holmium ruthenium germanide Ho2Ru3Ge5 (#72); DFT (r2SCAN); unit cell volume (40 atoms): 694.4 Å³; volume per atom: 17.36 Å³